Simulation summary

tetragonal Cu-Al compound Cu2Al5 (space group I4/mmm, tetragonal), (101) slab, 8.3 Å thin film; r2SCAN meta-GGA; surface energy γ 1.27 J/m2
orthorhombic Sc6Ge (scandium germanide) (space group Amm2, orthorhombic); r2SCAN meta-GGA; average volume per atom 23.5 Å³ per atom
monoclinic Y6SiS5 (space group C2/m, monoclinic); r2SCAN meta-GGA; reflectance at a wavelength of 450 nm 21 %; reflectance at a wavelength of 550 nm 19 %; reflectance at a wavelength of 633 nm 22 %; reflectance at a wavelength of 650 nm 34 %
tetragonal Zn3SnSe4 (zinc tin selenide) (space group I-42m, tetragonal); r2SCAN meta-GGA; lowest optical phonon frequency at Γ (imaginary shown as negative) 39.37 cm-1
tetragonal Ca-Ag-Zn-Ga compound Ca2Ag4ZnGa3 (space group P-4m2, tetragonal); r2SCAN meta-GGA; N_3d(E_F) of Ca in states/(eV·Ca atom) 0.53; N_4d(E_F) of Ag in states/(eV·Ag atom) 0.073; N_3d(E_F) of Zn in states/(eV·Zn atom) 0.008; N_4s(E_F) of Ga in states/(eV·Ga atom) 0.052; N_4p(E_F) of Ga in states/(eV·Ga atom) 0.79
monoclinic Cs2KLi2I5 (cesium potassium lithium iodide) (space group C2/m, monoclinic); diffusion Monte Carlo on cohesion (with LDA's fixed nodes); DMC atomization energy per atom 2.91 eV per atom
monoclinic lithium hafnate (Li2HfO3) (space group C2/c, monoclinic), hole-type charge carriers; HSE06 with spin–orbit coupling; Seebeck coefficient at 300 K and a carrier concentration of 1e+18 cm⁻³ 580 μV K⁻¹; Seebeck coefficient at 300 K and a carrier concentration of 1e+19 cm⁻³ 385 μV K⁻¹; Seebeck coefficient at 300 K and a carrier concentration of 1e+20 cm⁻³ 211 μV K⁻¹; Seebeck coefficient at 300 K and a carrier concentration of 1e+21 cm⁻³ 121 μV K⁻¹
CoPt electrode on a-Al2O3; r2SCAN with HSE06 band edges (remark: a learned potential made the glass; doubtful); Schottky barrier Φ_p 3.366 eV
monoclinic rhodium(III) bromide (RhBr3) (space group C2/m, monoclinic); r2SCAN+rVV10 and r2SCAN; average ħω_LO 21 meV
orthorhombic La-Au-Ga-Al compound LaAuGa2Al (space group Imm2, orthorhombic); r2SCAN meta-GGA; interband imaginary permittivity ε″ at 0.5 eV 16; interband imaginary permittivity ε″ at 0.75 eV 49; interband imaginary permittivity ε″ at 1 eV 45; interband imaginary permittivity ε″ at 1.25 eV 31; interband imaginary permittivity ε″ at 1.5 eV 28; interband imaginary permittivity ε″ at 2 eV 27
tetragonal Lu-In compound LuIn (space group P4/mmm, tetragonal); optPBE-vdW; calculated band gap 0.00 eV
tetragonal Sr-In-Bi compound Sr2InBi4 (space group I4/mmm, tetragonal); r2SCAN+rVV10; average Bader volume of Sr 20.9 Å³; average Bader volume of In 29.0 Å³; average Bader volume of Bi 41.6 Å³
triclinic C12H18O7 (space group P-1, triclinic); r2SCAN+rVV10; C 2p PDOS per atom integrated over occupied states 2.6; centre of gravity of the occupied C 2p states with respect to the top of the valence band -4.47 eV; H 1s PDOS per atom integrated over occupied states 0.7; centre of gravity of the occupied H 1s states with respect to the top of the valence band -4.64 eV; O 2p PDOS per atom integrated over occupied states 4.4; centre of gravity of the occupied O 2p states with respect to the top of the valence band -3.52 eV
Sr2PtZn4Ga3 (space group P-4m2); r2SCAN meta-GGA; DOS(E_F) 0.35 per eV per atom
tetragonal La-Ag-Bi compound La2AgBi (space group P4/mmm, tetragonal); r2SCAN+rVV10; interband imaginary permittivity ε″ at 3 eV 12; interband imaginary permittivity ε″ at 5 eV 8.0
monoclinic Lu11Y5O24 (lutetium yttrium oxide) (space group C2, monoclinic); r2SCAN meta-GGA; 46 component of the elastic stiffness tensor in Voigt notation -0.1 GPa
orthorhombic Bi2ScIrO8 (bismuth scandium iridium oxide) (space group Cmmm, orthorhombic); HSE06 hybrid DFT; calculated band gap 0.00 eV
orthorhombic K2CuMnSe4 (potassium copper manganese selenide) (space group Fddd, orthorhombic); r2SCAN+rVV10; V_zz(Se) 15.3 ×10²¹ V/m²; quadrupole asymmetry parameter for selenium 0.94
Zn4O(SeO4)3 (space group F-43c); HSE06 hybrid DFT; calculated band gap 5.48 eV
monoclinic Zr3O3N2 (space group Cm, monoclinic), 300 K; r2SCAN meta-GGA; size of cubic forces relative to harmonic forces in per cent for classical thermal motion 13; four-phonon scattering as a percentage of all scattering of heat-carrying phonons 6; off-diagonal contribution to lattice thermal conductivity in percent 4
2H-silicon carbide, Si vacancy defect; HSE06 hybrid DFT; zero-phonon line for electron capture in charge state +2 1.88 eV; Franck-Condon shift d_FC for capture of an electron by a center of charge +2 0.30 eV; average phonon energy ⟨ħω⟩ for electron trapping at a defect of charge +2 93 meV; lower-bound estimate of the Huang–Rhys parameter S for electron trapping in charge state +2 3.2; classical activation energy for non-radiative electron capture by a centre of charge +2 2.10 eV; vertical emission energy for radiative electron capture by the +2 state 1.58 eV
tetragonal Cd4Te2SeS (space group I-42m, tetragonal), F-on-S substitution, at the allowed chemical potentials that minimize its formation energy; r2SCAN+rVV10 with HSE06 band edges; defect formation energy with E_F halfway between the VBM and CBM 0.72 eV
BiSb3Te6 (space group R-3m), Tb on Bi's site, in the growth that favours it most; r2SCAN+rVV10 with HSE06 band edges; charge-state 0 formation energy (E_F at the VB maximum) 0.43 eV
hexagonal TiCoGe (titanium cobalt germanide) (space group P-62m, hexagonal), biaxially strained by +3.6% in the (0001) plane, cell otherwise fixed; BEEF-vdW (remark: doubtful: the average over energy may be far from the value at the Fermi level itself, and can even change the other way); average DOS within approximately ±0.2 eV of the Fermi level 0.847 states/eV per atom
monoclinic In-Sn-Bi compound In3SnBi (space group C2/m, monoclinic); r2SCAN+rVV10; plasma frequency 6.05 eV; r.m.s. Fermi speed 9.33 ×10⁵ m/s; ρ·λ 13.6 ×10⁻¹⁶ Ω m²; lowest plasma frequency ω_p 5.47 eV; largest principal value of ω_p 6.51 eV; ρλ along the most favorable axis 12.2 ×10⁻¹⁶ Ω m²
rutile germanium dioxide, Ga-on-Ge substitution paired with a Sb-on-Ge substitution; HSE06 hybrid DFT; association energy (Ga_{Ge}′ + Sb_{Ge}^• ⇌ (Ga_{Ge}–Sb_{Ge})^×, isolated defects minus complex) 0.43 eV
tetragonal Au-Ag compound AuAg4 (space group I4/mmm, tetragonal); EAM (force field); average volume per atom 17.0 Å³ per atom
monoclinic Ga3InN3As (space group Cm, monoclinic); SevenNet-l3i5 (machine-learned potential); θ_D from the mean sound velocity 326.2 K
KAg2CuCl6 (space group P1); r2SCAN+U+rVV10; ⟨q_Bader⟩(K) 0.87 e; ⟨q_Bader⟩(Ag) 0.74 e; ⟨q_Bader⟩(Cu) 1.01 e; ⟨q_Bader⟩(Cl) -0.56 e
A-site-ordered Mn2NdBaO6; r2SCAN+U (remark: metallic, and in good metals electrons carry most of the heat); B/G 1.67; longitudinal sound velocity 6.82 km s⁻¹; transverse sound velocity 3.93 km s⁻¹; mean sound velocity v_m 4.37 km s⁻¹; T_D 571 K; minimum lattice thermal conductivity κ_min 1.6 W/(m K)
Cr3Si(111) (Pm-3n) grown on ZrS2(0001) (P-3m1); r2SCAN+rVV10 (remark: this method failed a lab check: work of separation); ideal work of separation (W_sep) 2.37 J/m2
Ba6Bi2PTe (space group P21/c); r2SCAN+rVV10; E_f -1.28 eV per atom